Calculated properties

crystal & space group & method & total magnetic moment [μB per formula unit] \\
\hline
SrIr2As2 & I4/mmm & DFT-r2SCAN & 0.00 \\
AlZr2N MAX phase & - & DFT-r2SCAN & 0.00 \\
V3Co2Rh3 intermetallic & Immm & DFT-r2SCAN & 0.73 \\
scandium tungsten arsenide ScWAs3 & Pbcm & r²SCAN+rVV10 & 0.00 \\